Computed values

Task: estimate the HSE06 hybrid DFT result for Ag3ScY2 in P4/mmm.
Answer: cell volume (6 atoms) 137.3 Å³ and volume per atom 22.89 Å³

Q: What does r2SCAN+rVV10 give for Zn2SiS4 in Pmn21?
A: The volume of the unit cell (14 atoms) is 283.6 Å³.